We ran hybrid DFT (HSE06) on F on O's site next to N on O's site in monoclinic ZrO2 (space group P21/c) and found that its (0/3+) transition level above the valence band is 1.63 eV, its (0/3+) transition level below the conduction band is 3.57 eV, its acceptor ionization energy (-/0) is 5.19 eV and its (-/0) acceptor level below the conduction band is 0.02 eV.